formula & space group & functional & result \\
\hline
LiVO2 & P3m1 & r2SCAN+U & volume of the conventional unit cell (Z = 1) 38.88 Å³; volume per atom 9.720 Å³ \\
MoW₂N₃ & Cm & r2SCAN+D3(BJ) & volume of the unit cell (12 atoms) 120.8 Å³; volume per atom 10.07 Å³ \\